First-principles data

CrAl3Ga (R-3m) | WC (remark: doubtful: it includes the strain energy of another functional's geometry) | mixing enthalpy with respect to Im-3m CrGa4 and Im-3m CrAl4: -8.079 meV per atom